First-principles data

At the r2SCAN+U level, NiBiLi4O6 in C2, no. 5 shows a sizes of spin moments (with spin-orbit coupling, Ni) of 0.98 μB.
According to HSE06 hybrid DFT, a Nb substitutional on Hf in HfInCuS4 in Imma, no. 74 has a transition level above valence band (+1/0) of 0.61 eV, a transition level below conduction band (+1/0) of 0.69 eV, a transition level above valence band (0/-1) of 1.13 eV and a transition level below conduction band (0/-1) of 0.17 eV.
According to r2SCAN+U+rVV10 shifted to the HSE06 gap, Ti2InCl8 in C2/m, no. 12 has an onset of direct absorption at 10 per μm of 0.32 eV and a direct absorption at 589 nm of 2.7 per μm.
According to DFT (PBEsol), Al3Ni2IrY3 in P-62m, no. 189 has a density of states within about 0.2 eV of the Fermi level of 0.768 states/eV per atom, a shear modulus (Hill average) of 34.02 GPa, a Young's modulus (Hill average) of 92.29 GPa, an elastic constant C11 of 142.0 GPa, an elastic constant C12 of 75.53 GPa and an elastic constant C13 of 98.74 GPa.
According to r2SCAN meta-GGA, La2Pt2Zn in P4/mbm has a states at the Fermi level of 0.66 per eV per atom.
At the SG4 level, a Ga4In3Ge2(10-10) slab in P-62m, no. 189 (18.8 Å film) shows a work function of 3.92 eV.
According to r2SCAN meta-GGA, IrPtCaO6 in P-31c, no. 163 (at 600 K) has a frequency below which heat is carried in 100 nm grains (50%) of 92 cm-1 and a frequency below which heat is carried in 100 nm grains (90%) of 170 cm-1.
According to r2SCAN meta-GGA, Cu2BeGeSeS3 in Cm, no. 8 has a density of 4.456 g/cm³, a mean distance to the nearest neighbour of 2.203 Å, a lattice constant a of 7.321 Å, a lattice constant b of 7.233 Å, a lattice constant c of 6.522 Å and a β of the conventional cell of 124.1 °.
According to HSE06 + SOC, p-type conduction in ordered CuIn0.5Al0.5Se0.5S1.5 in P1, no. 1 has a Seebeck coefficient at 900 K (doping 1e+18 per cm³) of 769 μV/K, a Seebeck coefficient at 900 K (doping 1e+19 per cm³) of 571 μV/K, a Seebeck coefficient at 900 K (doping 1e+20 per cm³) of 374 μV/K and a Seebeck coefficient at 900 K (doping 1e+21 per cm³) of 191 μV/K.
According to HSE06 hybrid DFT, an Al–Sb defect pair (Al_Sn–Sb_Sn) in tetragonal rutile tin(IV) oxide (remark: shallow levels aren't counted) has a highest stable charge of 1 e and a lowest stable charge of 0 e.
At the r2SCAN meta-GGA level, Ti4ZnInO2 in P-6m2 (-2.4% biaxial strain in the (10-10) plane) shows a lattice constant c of 13.45 Å, a density of 6.339 g/cm³, a mean distance to the nearest neighbour of 2.261 Å, a shortest distance from Zn to its first shell of neighbours of 2.712 Å, a longest distance from Zn to its first shell of neighbours of 3.050 Å and a strain normal to the (10-10) plane of 2.260 %.
According to r2SCAN+rVV10, non-crystalline Ti18.1Ta13.1O68.8 (remark: a learned potential made the glass) has a density of 5.849 g/cm³, a Young's modulus of 105.908 GPa, a mean coordination of the cations of 5.731, a mean bond length of 1.956 Å and a formation energy of -3.165 eV/atom.
At the r2SCAN+rVV10 level, FeTlSe2 in C2/m, no. 12 (at 300 K) shows a median speed (heat carriers along the best direction) of 1.4 km/s and a median lifetime (heat carriers along the best direction) of 1.9 ps.
At the r2SCAN meta-GGA level, Nb4HfSi2Sb in I4/mcm, no. 140 shows a bulk modulus of 179 GPa.
According to r2SCAN meta-GGA, CeNaClF4 in C2/m, no. 12 has an electrons per atom (filled shells, Ce 5d) of 1.2, a band centre from the valence band top (filled shells, Ce 5d) of -3.77 eV, an electrons per atom (filled shells, Ce 4f) of 0.8, a band centre from the valence band top (filled shells, Ce 4f) of -2.46 eV, an electrons per atom (filled shells, Cl 3p) of 5.3 and a band centre from the valence band top (filled shells, Cl 3p) of -0.96 eV.
At the HSE06 hybrid DFT level, a Cr substitutional on Si in gamma-trisilicon tetranitride in Fd-3m, no. 227 (site 8a at 0.12 0.12 0.12) shows a transition level above valence band (-1/-2) of 4.09 eV and a transition level below conduction band (-1/-2) of 0.66 eV.
According to r2SCAN+rVV10, Ag(001) bonded to GaN(11−20) (remark: this method failed its lab check) has a work of separation of 1.20 J/m², a work of adhesion (at most twice the metal's surface energy) of 1.20 J/m² and a contact angle of 94 degrees.
According to r2SCAN meta-GGA, C15 Os2Pr has an absorption of a small sphere in water (400 to 700 nm) of 9.9 μm²/μm³ and an absorption of a small sphere in water (700 to 1350 nm) of 2.5 μm²/μm³.
According to r2SCAN+rVV10, a ZrSi2-type HfGe2(010)/tetragonal Ba4As2O(001) stack (remark: this method failed a lab check: work of separation) has a work of separation of 1.17 J/m².
At the r2SCAN meta-GGA level, neutral antisite In on the As sublattice (next to 4 Ga) in Ga2In4P3As3 in P-4m2, no. 115 (24-atom cell) shows a calculated gap between filled and empty levels of 0.000 eV.
At the r2SCAN meta-GGA level, Rh8Sr3B6 in Fmmm, no. 69 shows a shear modulus of 92.7 GPa, a Young's modulus of 236 GPa, a Poisson ratio of 0.27, a density of 8.05 g/cm³, a hydrostatic bulk modulus of 173 GPa and a universal anisotropy index of 0.11.
According to OFR2, GaBAsSb in Pmm2, no. 25 has an energy of formation of 0.10 eV per atom.
At the r2SCAN meta-GGA level, Ni3TaS4 in P-43m, no. 215 shows an interband ε2 (0.5 eV) of 20, an interband ε2 (0.75 eV) of 17, an interband ε2 (1 eV) of 14, an interband ε2 (1.25 eV) of 4.9, an interband ε2 (1.5 eV) of 5.5 and an interband ε2 (2 eV) of 2.7.
At the DFT-LDA level, Li5Pd in P-62m shows an energy of formation of -0.18 eV per atom.
According to r2SCAN meta-GGA, Ta2Ge in Pnma has a mean interband ε2 from 800 to 2500 nm of 40.
According to HSE06 hybrid DFT, Zr3SiC2 in P63/mmc, no. 194 has a calculated band gap of 0.00 eV.
At the r2SCAN+SOC level, Zr2InN in P63/mmc (-1.5% biaxial strain in the (0001) plane) shows a volume of 17.2 Å³ per atom.
At the r2SCAN+U level, NpFr2Br6 in Fm-3m, no. 225 shows a sizes of spin moments (with spin-orbit coupling, Np) of 2.84 μB.
At the r2SCAN+rVV10 level, CsBaInCl6 in P-31c shows a field gradient Vzz (Cs) of 1.29 ×10²¹ V/m², a field gradient's asymmetry (Cs) of 0.00, a quadrupole coupling size (Cs) of 0.107 MHz, a highest NQR line (Cs) of 0.023 MHz, a field gradient Vzz (Ba) of 7.80 ×10²¹ V/m² and a field gradient's asymmetry (Ba) of 0.00.
According to r2SCAN meta-GGA, AgBaF4 in Cmcm, no. 63 has a sunlight absorbed by an opaque piece of 51 %, a daylight through a 10 nm film of 97 %, a width of hyperbolic range of 0.58 eV and a mean interband ε2 from 800 to 2500 nm of 8.1.
At the r2SCAN with HSE06 band edges level, a Sn substitutional on In in double perovskite NbInSr2O6 in P21/c, no. 14 shows an emission width at 300 K (hole capture at charge 0) of 0.64 eV.
According to r2SCAN+U, RaPuP2O8 in C2/c, no. 15 has an energy above hull of 0.0 meV/atom and a density of 6.81 g/cm³.